First-principles data

| formula | symmetry | functional | red-green coordinate a* minus yellow-blue coordinate b* |
|---|---|---|---|
| Zr5AlSn2 | I4/mcm | r2SCAN | -0.6 |